Formula, Space group, Theory, Result
La3PO3, C2/m, DFT (r2SCAN), E above hull 50 meV/atom; cohesive energy (E_coh) 6.49 eV atom⁻¹; density ρ 5.68 g/cm^3
triclinic C9H14CdN3NaO10, "P-1, #2", r2SCAN+rVV10, E above hull 99 meV/atom; cohesive energy (E_coh) 4.67 eV atom⁻¹; density ρ 2.21 g/cm^3
tetragonal Rb2FeF5 (rubidium iron fluoride), "P4/mmm, #123", r2SCAN+U, E above hull 18 meV/atom; density ρ 3.49 g/cm^3
monoclinic CaMoF5 (calcium molybdenum fluoride), "C2/c, #15", r2SCAN+U, E above hull 32 meV/atom; density ρ 3.45 g/cm^3
monoclinic FeCaO2Cl, "C2/m, #12", r2SCAN+U, E above hull 0.0 meV/atom; density ρ 3.33 g/cm^3
Ba2Mg3H10, C2/m, DFT (r2SCAN), E above hull 0.0 meV/atom; cohesive energy (E_coh) 2.64 eV atom⁻¹; density ρ 3.12 g/cm^3
monoclinic Ca3Ce2PuN6 (calcium cerium plutonium nitride), "C2/m, #12", DFT (r2SCAN), E above hull 0.0 meV/atom; cohesive energy (E_coh) 5.34 eV atom⁻¹; density ρ 6.51 g/cm^3; E_form (SOC) -1.510 eV atom⁻¹
orthorhombic K2NaCdBr5 (potassium sodium cadmium bromide), "Cmc21, #36", r2SCAN+rVV10, E above hull 26 meV/atom; cohesive energy (E_coh) 2.92 eV atom⁻¹; density ρ 3.73 g/cm^3